First-principles data

Calculations on PbRuSr₂O₆ in P4/mmm with GGA-PBEsol yield a conventional cell volume (Z = 1) of 138.0 Å³ and a volume per atom of 13.80 Å³. Calculations on InCd₂NaS₄ in I4̄2m with HSE yield a unit cell volume of 418.0 Å³ and a number of formula units Z of 2. With r²SCAN+rVV10, we obtain for Bi₂PbK₂ in C2/m a cell volume of 755.4 Å³ and a number of formula units Z of 4. Calculations on Hf3Co4Si4 in Immm with r²SCAN yield a unit cell volume of 301.6 Å³, a number of formula units Z of 2 and a volume per atom of 13.71 Å³. With r²SCAN, we obtain for Ga₄Cu₃Sr₂Ge in P4̄m2 a conventional cell volume of 191.1 Å³, a number of atoms in the cell of 10 and a volume per atom of 19.11 Å³. Calculations on Ga₂Cu₄Pt₅Ni in C2/m with DFT-LDA yield a unit cell volume of 310.3 Å³, a number of atoms in the cell of 24 and a volume per atom of 12.93 Å³. Calculations on fluorite-type platinum dialuminide in Fm3̄m with MS2 yield a cell volume V of 204.9 Å³, a number of formula units Z of 4 and a volume per atom of 17.07 Å³. Calculations on Ga3AlO6 in Cm with SevenNet-0+D3(BJ) (machine-learned potential) yield a cell volume V of 207.2 Å³ and a number of formula units Z of 2. With GGA-PBE, we obtain for Al₂Sr in I4₁/amd a unit cell volume of 330.4 Å³ and a number of atoms in the cell of 12. With r²SCAN, we obtain for Ca₂Nb₂O₇ (calcium pyroniobate) in P1̄ a cell volume of 320.1 Å³, a number of atoms in the cell of 22 and a volume per atom of 14.55 Å³. With r²SCAN+rVV10, we obtain for RbOCN (rubidium cyanate) in Ama2 a unit cell volume (32 atoms) of 561.3 Å³. With PET-OMat-S+D3(BJ) (machine-learned potential), we obtain for spinel MgY₂S₄ in Fd3̄m a conventional cell volume (Z = 8) of 1347 Å³. Calculations on Pt₂YSi₂ in P4/nmm with r²SCAN yield a unit cell volume of 171.5 Å³ and a number of atoms in the cell of 10. Calculations on Cu₁₅Pd in P6̄m2 with HSE12s yield a volume of the unit cell (16 atoms) of 198.6 Å³. With GGA-PBEsol, we obtain for UIr2 in Fd-3m a unit cell volume (24 atoms) of 410.4 Å³. With r²SCAN+D3, we obtain for NaNH₂ (sodium amide) in C2/c a volume of the unit cell of 155.4 Å³, a number of atoms in the cell of 16 and a volume per atom of 9.710 Å³.